Simulation summary

Task: estimate the optB88-vdW result for a (100)-oriented surface of Pt1 Sn1 Te1 (space group Pca2_1, #29) (9.7 Å film).
Answer: electronic DOS in a window of about ±0.2 eV centered on the Fermi energy 0.368 states/eV per atom

Task: estimate the r2SCAN with HSE06 band edges result for an oxygen interstitial in delafossite LaCuO2 (space group R-3m, #166) (remark: further charges may be stable).
Answer: zero-phonon line (ZPL) for hole capture at q = -1 2.05 eV, E_rel (h⁺ capture at q = -1) 0.54 eV, peak photon energy emitted if hole capture by the -1 charge state is radiative 1.51 eV and emission FWHM at 300 K for hole capture in charge state -1 0.43 eV